Simulation summary

When triclinic Mn8TiSi15O40 (space group P-1) is calculated with r2SCAN+U, the unit cell volume is 633.0 Å³ and the number of formula units Z is 1.
We ran DFT-r2SCAN on rhombohedral intermetallic Ti3Cr2 (space group R-3m) and found that its unit cell volume (hexagonal axes) is 218.2 Å³ and its number of atoms in the cell is 15.
When Sr2Pb2Mg2P2BiSb (space group Cm) is calculated with DFT-PBEsol, the unit cell volume (Z = 2) is 566.3 Å³.
We ran DFT-HSE06 on BaPb3O3Cl2 (space group P1) and found that its unit cell volume (9 atoms) is 249.3 Å³.
We ran r2SCAN+D3(BJ) on monoclinic La3HF2Cl6 (space group Cm) and found that its unit cell volume is 567.8 Å³ and its number of atoms in the cell is 24.
When hexagonal hafnium chromium aluminum carbide (Hf2Cr2AlC3) (space group P6_3/mmc) is calculated with DFT-PBEsol, the unit cell volume (Z = 2) is 192.0 Å³ and the volume per atom is 12.00 Å³.
We ran rev-vdW-DF2 on triclinic AuSb2F12 (space group P-1) and found that its unit cell volume (15 atoms) is 220.9 Å³.
We ran r2SCAN0 on PbSc7In7TiF48 (space group P1) and found that its unit cell volume is 1009 Å³ and its number of atoms in the cell is 64.
We ran DFT-PBEsol on orthorhombic intermetallic MoAg2 (space group Immm) and found that its unit cell volume is 96.61 Å³ and its number of atoms in the cell is 6.
When ZrTi2N (space group Cmmm) is calculated with DFT-r2SCAN, the unit cell volume is 121.5 Å³, the number of formula units Z is 2 and the volume per atom is 15.19 Å³.
We ran DFT-PBEsol on rhombohedral tungsten oxide (W2O3) (space group R-3c) and found that its unit cell volume (hexagonal axes) is 314.1 Å³ and its number of formula units Z is 6.
When monoclinic barium yttrium fluoride (BaY2F8) (space group C2/m) is calculated with r2SCAN0, the unit cell volume is 304.5 Å³, the number of formula units Z is 2 and the volume per atom is 13.84 Å³.
When bcc Mo is calculated with r2SCAN-L, the unit cell volume is 31.60 Å³, the number of atoms in the cell is 2 and the volume per atom is 15.80 Å³.
We ran Stillinger-Weber (force field) on orthorhombic ordered ZnS0.5Se0.5 (space group Ima2) and found that its unit cell volume (32 atoms) is 686.9 Å³ and its volume per atom is 21.47 Å³.
We ran r2SCAN+rVV10 on orthorhombic potassium iron selenide (K2FeSe2) (space group Ibam) and found that its unit cell volume (20 atoms) is 566.0 Å³.
We ran DFT-r2SCAN on monoclinic rubidium calcium cadmium telluride (Rb2CaCd2Te4) (space group C2/m) and found that its unit cell volume (18 atoms) is 661.8 Å³.
When tetragonal zirconium niobium silver antimonide (ZrNbAg12Sb2) (space group I4/mmm) is calculated with DFT-PBEsol, the unit cell volume (32 atoms) is 581.7 Å³ and the volume per atom is 18.18 Å³.
We ran DFT-r2SCAN on orthorhombic magnesium boride (MgB4) (space group Pnma) and found that its unit cell volume is 177.6 Å³ and its number of formula units Z is 4.
We ran PET-OMAD-S (machine-learned potential) on monoclinic scandium indium nitride (Sc5InN6) (space group P2/m) and found that its unit cell volume (Z = 1) is 136.5 Å³.
We ran DFT-HSE06 on orthorhombic CuZnGeO4 (space group C222_1) and found that its unit cell volume is 579.0 Å³ and its number of atoms in the cell is 56.
When TaPd2 (space group Immm) is calculated with DFT-r2SCAN, the unit cell volume is 93.24 Å³ and the number of atoms in the cell is 6.
When full-Heusler MnIr2Si is calculated with TPSS, the unit cell volume is 215.2 Å³ and the number of formula units Z is 4.
We ran SevenNet-l3i5+D3(BJ) (machine-learned potential) on BaAg2GeSSe3 (space group P1) and found that its unit cell volume is 201.5 Å³ and its number of formula units Z is 1.
We ran DFT-PBEsol on zinc-blende AlN and found that its unit cell volume is 83.99 Å³ and its number of formula units Z is 4.
We ran EAM (force field) on tetragonal intermetallic Ag9Cu (space group P4/m) and found that its unit cell volume is 166.7 Å³ and its number of atoms in the cell is 10.
We ran DFT-r2SCAN on GdNi2Si2 (space group I4/mmm) and found that its unit cell volume (Z = 2) is 150.0 Å³ and its volume per atom is 15.00 Å³.
We ran DFT-r2SCAN on orthorhombic potassium tin fluoride (K2SnF4) (space group Fdd2) and found that its unit cell volume (56 atoms) is 1143 Å³.
When monoclinic magnesium niobium oxide (Mg2Nb3O8) (space group C2/m) is calculated with MACE-MPA-0 (machine-learned potential), the unit cell volume (26 atoms) is 312.9 Å³.
We ran r2SCAN+rVV10 on monoclinic Cu2MgSiTe3S (space group Cm) and found that its unit cell volume (16 atoms) is 397.6 Å³.
We ran DFT-r2SCAN on orthorhombic intermetallic HfTi3Ni2 (space group Cmcm) and found that its unit cell volume is 372.0 Å³ and its number of formula units Z is 4.
We ran DFT-r2SCAN on SrCuScS3 (space group Cmcm) and found that its unit cell volume is 481.2 Å³ and its number of atoms in the cell is 24.
When orthorhombic intermetallic Ba2Pb (space group Pnma) is calculated with DFT-HSE06, the unit cell volume is 546.4 Å³ and the number of formula units Z is 4.